DFT results

r2SCAN predicts that Y4Ru3Rh (space group #47) has an interband contribution to ε2 at 0.5 eV of 40, an interband contribution to ε2 at 0.75 eV of 18, an interband contribution to ε2 at 1 eV of 12, an interband contribution to ε2 at 1.25 eV of 10, an interband contribution to ε2 at 1.5 eV of 11 and an interband contribution to ε2 at 2 eV of 11. HSE06 predicts that Ta3NbO10 (space group Cm) (+1.6% biaxial strain in the (001) plane, other dimensions held) has a mean nearest-neighbour distance of 1.944 angstrom, a shortest O–neighbor distance in the first coordination shell of 1.870 angstrom and a largest O–ligand distance in the first coordination shell of 2.194 angstrom. r2SCAN+rVV10 gives RbLiMnTe2 (space group #119) a minimum Li–Te interatomic distance of 2.75 angstrom, a minimum Mn–Te interatomic distance of 2.75 angstrom and a minimum Rb–Te interatomic distance of 3.83 angstrom. r2SCAN gives YHf2Ir2 (space group I4/mmm) an average volume of yttrium atoms by Bader partitioning of 17.0 Å³, an average volume of hafnium atoms by Bader partitioning of 15.1 Å³ and an average volume of iridium atoms by Bader partitioning of 30.6 Å³. r2SCAN+U+rVV10 predicts that TlMnICl2 (space group P21/m) has a Néel transition temperature of 11 K, a mean-field transition temperature TMF of 54 K, a θCW of -60 K, a magnon bandwidth W of 5.9 meV, a maximum spin wave speed c_max of 4.1 km s⁻¹ and a velocity of the slowest spin waves of 0.59 km s⁻¹. MACE-MPA-0 (machine-learned potential) predicts that Ag5Zn2 (space group #139) has a Hill-averaged shear modulus GH of 23.56 GPa, a Young's modulus (Voigt–Reuss–Hill average) of 64.18 GPa, a C11 of 118.6 GPa, a C12 of 46.90 GPa, a C13 of 70.55 GPa and a C33 of 85.40 GPa. r2SCAN+rVV10 with HSE06 band edges predicts that the F_Te defect in ordered Mg0.5Cd0.5Te (space group #115) (in the growth that favours it most) has a defect formation energy of the +1 charge state for EF at the valence band edge of 0.45 eV and a defect formation energy of the -1 charge state for EF at the valence band edge of 3.45 eV. r2SCAN+U+rVV10 gives TlCrI4 (space group #15) a mean-field transition temperature TMF of 68 K, a θCW of 68 K and a magnon bandwidth W of 24 meV.